Calculated properties

Cu2 Ge1 S3 in Cmc2_1, #36 (T = 300 K) was studied in r²SCAN, where its 50% quantile of the κL-weighted phonon frequency distribution equals 39 cm-1 and its 90% quantile of the κL-weighted phonon frequency distribution equals 68 cm-1.